DFT results

Compound; Space group; System; Functional; Remark; Result
tetragonal AlInAs2(001) [zincblende (100)] grown on tetragonal copper tungsten sulfide (001); -; -; r2SCAN+rVV10 with HSE06 band edges; -; "band offset VBM(AlInAs2) − VBM(Cu2WS4) 1.38 eV; band offset CBM(AlInAs2) − CBM(Cu2WS4) 0.478 eV"
Y2VO4(AsO4); No. 119; at 300 K; DFT (r2SCAN); -; "cubic anharmonic force as a percentage of the harmonic force at classical thermal displacements 14; four-phonon scattering as a percentage of all scattering of heat-carrying phonons 6; coherences' conductivity κ_C as a percentage of total lattice thermal conductivity 4"
CaAg2NpCl8; No. 10; -; r2SCAN+rVV10; -; "Ag 4d electron count per atom (filled states) 9.9; band center ε_4d − E_VBM of occupied Ag states -1.84 eV; Np 6d electron count per atom (filled states) 2.1; Np 5f electron count per atom (filled states) 3.9; band center ε_5f − E_VBM of occupied Np states -1.37 eV; Cl 3p electron count per atom (filled states) 5.5"
HgBe7Te8; No. 6; hydrogen interstitial; r2SCAN+rVV10, against HSE06's band edges; -; "position of the defect's donor level below E_CBM 1.44 eV; E_A − E_V 0.23 eV; ionisation energy of the defect's deepest level with respect to the closer band edge 0.23 eV; formation energy of H_i⁺ at the VBM 1.63 eV"
CaEu(OH)2Br2; No. 156; -; hybrid DFT (HSE06); -; computed direct band gap 2.81 eV
CrPuO4(OH)2; No. 2; -; r2SCAN shifted to the HSE06 gap; -; "computed offset of the absorption onset above the band gap 0.05 eV; direct absorption onset at α = 10 μm⁻¹ 1.48 eV; α_direct at λ = 589 nm 25 per μm; theoretical maximum power conversion efficiency of a 0.5 μm thick solar cell from direct absorption 31.9 %"
Sr2CaMg3; P4/mmm; -; DFT (r2SCAN); metallic, and in good metals electrons carry most of the heat; "electronic thermal conductivity LσT at 300 K (Wiedemann–Franz) 44 W/m·K; B/G 1.78; longitudinal wave velocity 4.14 km/s; transverse wave speed c_T 2.35 km/s; mean sound speed 2.61 km/s; T_Debye 237 K; glass limit of κ_lat 0.46 W/m·K"
4H-SiC; -; arsenic on the silicon site complexed with germanium on the silicon site; hybrid DFT (HSE06); shallow levels aren't counted; charge state stable across the entire band gap 1 e